At the r²SCAN level, NaAuSb (P63/mmc) shows a unit cell volume (6 atoms) of 150.4 Å³ and a volume per atom of 25.07 Å³.

According to PET-OMat-S (machine-learned potential), V3Ga (Cmmm) has a unit cell volume (Z = 2) of 110.9 Å³.

According to r²SCAN, orthorhombic Pd2RhTe3 (No. 62) has a unit cell volume of 508.8 Å³ and a number of formula units Z of 4.

At the rev-vdW-DF2 level, eriochalcite (H4CuO2Cl2) shows a unit cell volume of 218.9 Å³ and a number of formula units Z of 2.

According to GGA-PBEsol, tetragonal WRu2Ni (No. 139) has a unit cell volume of 106.0 Å³ and a number of formula units Z of 2.

According to GGA-PBEsol, orthorhombic AcLuSe3 (No. 63) has a unit cell volume (Z = 4) of 538.6 Å³.

According to GGA-PBEsol, tetragonal TiPdNiAu (No. 119) has a unit cell volume of 112.8 Å³, a number of atoms in the cell of 8 and a volume per atom of 14.09 Å³.

At the r2SCAN+rVV10 level, OsIr2 (P-3m1) shows a unit cell volume of 42.09 Å³ and a number of atoms in the cell of 3.

According to GGA-PBE, tetragonal FeNi6Al (No. 123) has a unit cell volume of 89.76 Å³ and a number of formula units Z of 1.

At the r²SCAN level, monoclinic Al4SbN3 (No. 4) shows a unit cell volume (Z = 2) of 229.3 Å³ and a volume per atom of 14.33 Å³.

At the LDA level, rhombohedral Fe3Pt (No. 166) shows a unit cell volume (hexagonal axes) of 146.5 Å³ and a number of atoms in the cell of 12.

At the r²SCAN level, trigonal Ni5Cu10BN (No. 156) shows a unit cell volume of 181.1 Å³, a number of atoms in the cell of 17 and a volume per atom of 10.65 Å³.

At the r²SCAN level, cubic WTcRuGa (No. 216) shows a unit cell volume (16 atoms) of 229.4 Å³.

According to r2SCAN+U, triclinic Cs23Ba3GdNi4F48 (No. 1) has a unit cell volume of 1783 Å³, a number of formula units Z of 1 and a volume per atom of 22.57 Å³.

At the r²SCAN level, cubic Mn2GeO4 (No. 227) shows a unit cell volume of 620.5 Å³ and a number of formula units Z of 8.

At the SevenNet-0+D3(BJ) (machine-learned potential) level, monoclinic Sr5N2S2 (No. 12) shows a unit cell volume (18 atoms) of 445.9 Å³ and a volume per atom of 24.77 Å³.

According to r²SCAN, hexagonal VIrPd (No. 194) has a unit cell volume of 84.25 Å³, a number of formula units Z of 2 and a volume per atom of 14.04 Å³.

At the GGA-PBEsol level, TiTa2CN2 (P-6m2) shows a unit cell volume (Z = 1) of 63.26 Å³.

According to GGA-PBEsol, tetragonal Zn7CuO8 (No. 123) has a unit cell volume (16 atoms) of 154.1 Å³.

According to PET-MAD-S 1.6 (machine-learned potential), Nb3C2 (P4/mbm) has a unit cell volume (10 atoms) of 121.7 Å³.

According to GGA-PBEsol, AgGaSe2 (P-4m2) has a unit cell volume (4 atoms) of 97.82 Å³ and a volume per atom of 24.46 Å³.

At the HISS level, rhombohedral Ge5S2Se3 (No. 166) shows a unit cell volume (hexagonal axes, 30 atoms) of 632.5 Å³.

At the LDA level, tetragonal CuGeO2 (No. 129) shows a unit cell volume of 100.2 Å³ and a number of formula units Z of 2.

According to r²SCAN, monoclinic Nd2TiVO6 (No. 14) has a unit cell volume (20 atoms) of 240.6 Å³.